1. amorphous W61Si17Zr13Ti9: r²SCAN (remark: a learned potential made the glass; not converged) thermoelectric power (TEP) at room temperature -2.0 μV/K
2. W$_{0.64}$Ni$_{0.36}$ glass: r²SCAN (remark: a learned potential made the glass; some cells are partly ordered; not converged) thermoelectric power (TEP) at room temperature 2.5 μV/K